Simulation summary

[r2SCAN] TiO2 (Fd-3m): unit cell volume = 583.7 Å³, number of formula units Z = 16, volume per atom = 12.16 Å³
[r²SCAN+rVV10] Ba3Sb2O8 (R-3m): unit cell volume (hexagonal axes) = 672.4 Å³, number of atoms in the cell = 39
[r2SCAN] AgF₂ (silver(II) fluoride) (#140): unit-cell volume (Z = 8) = 331.6 Å³, volume per atom = 13.82 Å³
[OFR2] B2 CuPd: unit cell volume = 26.00 Å³, number of atoms in the cell = 2
[SevenNet-0 (machine-learned potential)] Al₂Cr₄FeO (#164) (remark: doubtful: it relaxed to a cell whose proportions differ from the given one's by over 8%): unit cell volume = 96.23 Å³, number of atoms in the cell = 8
[r2SCAN] Al₂LaOs (#63): unit cell volume (Z = 4) = 332.3 Å³
[Tersoff (force field)] GeSi₂ (#156): unit cell volume (Z = 2) = 125.1 Å³
[SevenNet-l3i5 (machine-learned potential)] Ag₂Nb₂O₃Se₃ (#146): cell volume (hexagonal axes) = 572.2 Å³, number of atoms in the cell = 30
[PBEsol] C₃CrTa₂ (#71): unit cell volume (12 atoms) = 123.7 Å³, volume per atom = 10.31 Å³
[r2SCAN] ClORb₃ (#167): cell volume (hexagonal axes, Z = 6) = 941.4 Å³, volume per atom = 31.38 Å³
[PBEsol] AlBiInSb (#25): volume of the conventional unit cell (Z = 1) = 133.0 Å³
[r2SCAN] huntite-type B₄Ga₃O₁₂Y (#155): volume of the conventional unit cell (hexagonal axes) = 580.1 Å³, number of atoms in the cell = 60
[r2SCAN] BrIN₂Sr₄ (#166): unit cell volume (hexagonal axes, 24 atoms) = 618.7 Å³
[PBE] SnO₂ (tin dioxide) (#12): unit cell volume = 350.2 Å³, number of formula units Z = 8
[r²SCAN+rVV10] GaGeSe (#186): unit cell volume (12 atoms) = 288.1 Å³
[rSCAN] ZrN (zirconium nitride) (#194): cell volume = 50.00 Å³, number of atoms in the cell = 4
[revTPSS] Cu₂TiZn (#225): conventional cell volume (Z = 4) = 204.2 Å³
[r²SCAN+rVV10] Br₂CeCl₄Rb₂ (#139): unit cell volume = 574.9 Å³, number of formula units Z = 2
[r²SCAN-L] RuTi₂ (#139): cell volume = 91.78 Å³, number of atoms in the cell = 6
[r2SCAN] Tl2AgAuTe4 (I-4): cell volume = 559.8 Å³, number of atoms in the cell = 16, volume per atom = 34.99 Å³
[SevenNet-l3i5+D3(BJ) (machine-learned potential)] rhombohedral barium titanate: unit cell volume (hexagonal axes, Z = 3) = 197.1 Å³
[revTPSS] Al₃As₄B (#38): unit cell volume = 329.7 Å³, number of formula units Z = 2
[LDA] CoScSi (#62): cell volume V (12 atoms) = 164.9 Å³
[r2SCAN] Lu₅Se₄ (#166): unit-cell volume (hexagonal axes) = 630.7 Å³, number of formula units Z = 3, volume per atom = 23.36 Å³